1. Nb3Ru5TaTi in Pm: SevenNet-l3i5 (machine-learned potential) cell volume V 159.2 Å³, number of atoms in the cell 10, volume per atom 15.92 Å³
2. Ca6Pd5 in Immm: r2SCAN cell volume V (22 atoms) 517.0 Å³